Simulation summary

Q: What does hybrid DFT (HSE06) give for Br6 K1 Rb5 (space group Cm)?
A: The unit cell volume is 997.0 Å³, the number of atoms in the cell is 24 and the volume per atom is 41.54 Å³.

Task: estimate the DFT-PBEsol result for Ta2AsP (space group Imm2).
Answer: unit cell volume (8 atoms) 130.3 Å³ and volume per atom 16.29 Å³

Task: estimate the DFT (r2SCAN) result for Li1 Si1 Zn1 (space group P-6m2).
Answer: unit cell volume (9 atoms) 136.8 Å³

Task: estimate the DFT (r2SCAN) result for Sc3Pd2Al4 (space group C2/m).
Answer: unit cell volume 319.0 Å³ and number of formula units Z 2

Task: estimate the DFT-PBEsol result for Cd1 O3 Zn2 (space group Imm2).
Answer: unit cell volume (12 atoms) 157.7 Å³ and volume per atom 13.14 Å³

Q: What does hybrid DFT (HSE06) give for CaSnO3 (space group Imma)?
A: The unit cell volume is 249.6 Å³ and the number of formula units Z is 4.

Q: What does DFT-PBEsol give for Hf1 O4 Zr1 (space group C2/m)?
A: The unit cell volume (24 atoms) is 337.4 Å³.

Q: What does r2SCAN+rVV10 give for C1 Ga3 N3 Si1 (space group P3m1)?
A: The unit cell volume (Z = 1) is 88.00 Å³.

Q: What does DFT-PBE give for Al1 Bi2 Ga1 (space group P-4m2)?
A: The unit cell volume (4 atoms) is 133.8 Å³.

Q: What does MACE-MPA-0 (machine-learned potential) give for Br3 In1 Sn1 (space group R-3)?
A: The unit cell volume (hexagonal axes) is 1242 Å³ and the number of atoms in the cell is 30.

Task: estimate the EAM (force field) result for Co1 Pd5 (space group P-62m).
Answer: unit cell volume 85.81 Å³ and number of formula units Z 1

Q: What does r2SCAN+rVV10 give for Br1 I3 O1 Sr3 (space group P-1)?
A: The unit cell volume (Z = 2) is 521.6 Å³.

Q: What does SevenNet-l3i5 (machine-learned potential) give for epsilon-titanium hydride?
A: The unit cell volume (6 atoms) is 43.06 Å³.

Q: What does WC give for B1 indium nitride?
A: The unit cell volume is 100.3 Å³ and the number of formula units Z is 4.

Task: estimate the DFT (r2SCAN) result for Ga1 P1 S2 Y4 (space group P2/m).
Answer: unit cell volume 182.7 Å³ and number of formula units Z 1

Task: estimate the DFT-PBEsol result for Au1 Ge1 La1 (space group P-6m2).
Answer: unit cell volume 69.68 Å³, number of formula units Z 1 and volume per atom 23.23 Å³

Q: What does r2SCAN+rVV10 give for K1 Li3 Pa2 Se6 (space group C2/m)?
A: The unit cell volume is 619.4 Å³ and the number of atoms in the cell is 24.

Q: What does hybrid DFT (HSE06) give for Br1 Cs1 O3 (space group R3m)?
A: The unit cell volume (hexagonal axes) is 319.5 Å³ and the number of formula units Z is 3.

Task: estimate the DFT-PBEsol result for YPb2 (space group Cmce).
Answer: unit cell volume 676.4 Å³, number of atoms in the cell 24 and volume per atom 28.18 Å³

Q: What does DFT (r2SCAN) give for Ga2AlN2Sb (space group Cm)?
A: The unit cell volume is 185.3 Å³ and the number of atoms in the cell is 12.

Task: estimate the WC result for Ge1 Mg1 Ni4 (space group P-6m2).
Answer: unit cell volume 71.07 Å³ and number of atoms in the cell 6

Task: estimate the DFT (r2SCAN) result for Ni5Sn (space group Cmmm).
Answer: unit cell volume (Z = 2) 143.0 Å³ and volume per atom 11.91 Å³

Q: What does DFT (r2SCAN) give for Nb4 S3 Se1 Si1 (space group I4/mcm)?
A: The unit cell volume (Z = 8) is 2341 Å³ and the volume per atom is 32.51 Å³.

Task: estimate the RPBE result for SnHfO4 (space group Cmmm).
Answer: unit cell volume 157.9 Å³ and number of atoms in the cell 12

Task: estimate the DFT-PBEsol result for Al1 Cu1 Ni1 (space group P3m1).
Answer: unit cell volume 36.19 Å³ and number of atoms in the cell 3

Task: estimate the DFT (r2SCAN) result for Al4 Cu2 Fe1 (space group I4/mmm).
Answer: unit cell volume (14 atoms) 195.7 Å³

Q: What does DFT-PBE give for Nb3 O6 Sc1 (space group R-3)?
A: The unit cell volume (hexagonal axes) is 829.8 Å³ and the number of formula units Z is 6.

Q: What does DFT (r2SCAN) give for Ag2 Co1 F3 O4 S1 (space group P1)?
A: The unit cell volume is 141.1 Å³ and the number of formula units Z is 1.

Q: What does PET-OMat-S (machine-learned potential) give for Cu2 In1 Te4 Y1 (space group P2/m)?
A: The unit cell volume is 226.9 Å³ and the number of atoms in the cell is 8.

Q: What does MACE-MPA-0+D3(BJ) (machine-learned potential) give for aluminum monoxide (space group I4/mmm)?
A: The unit cell volume (Z = 4) is 98.76 Å³ and the volume per atom is 12.35 Å³.

Task: estimate the r2SCAN+rVV10 result for Tl2CdSnTe4 (space group I-42m).
Answer: unit cell volume (16 atoms) 522.6 Å³

Q: What does r2SCAN+U give for O4 Ru1 Tl1 (space group P-1)?
A: The unit cell volume is 442.4 Å³ and the number of formula units Z is 6.